Simulation summary

When Si-site Al at the interface of TiSi2(010) (C54 structure) with silicon (001) (0.67×10¹⁴ per cm²) is calculated with r2SCAN (remark: the contact is strongly strained; the reference site may not be converged; an idealized interface; this method failed its lab check), the impurity energy at the interface relative to the Si interior is -1.60 eV and the segregation energy E_seg referenced to C54-TiSi2 bulk (negative = favors interface) is -0.83 eV.
We ran r2SCAN on Si in place of Al or Ga at the interface of AlN on GaN(0001) (2.85×10¹⁴ per cm²) and found that its segregation energy from bulk GaN is 0.24 eV, its segregation energy from bulk AlN is -0.51 eV and its energy change on moving the impurity from the interior of GaN to the interior of AlN is 0.75 eV.
When NiSi0.5Ge0.5(10-1) contact on Si0.5Ge0.5(111) with N at the Ge or Si site of the interface (1.88×10¹⁴ per cm²) is calculated with r2SCAN (remark: another sort of site lies lower; a nearly equal site gives another shift; an idealized interface; this method failed its lab check), the segregation energy from bulk Si0.5Ge0.5 is -1.77 eV, the segregation energy from bulk NiSi0.5Ge0.5 is -2.69 eV, the energy change on moving the impurity from the interior of Si0.5Ge0.5 to the interior of NiSi0.5Ge0.5 is 0.93 eV and the change in n-type Schottky barrier height (doped − undoped) is -0.08 eV.
We ran r2SCAN on NiGe(212)/Ge(001) interface with As substituted for Ge (0.78×10¹⁴ per cm²) (remark: the contact is strongly strained; the reference site may not be converged; an idealized interface; this method failed its lab check) and found that its impurity energy at the interface relative to the Ge interior is -0.82 eV and its segregation energy from bulk NiGe is -0.25 eV.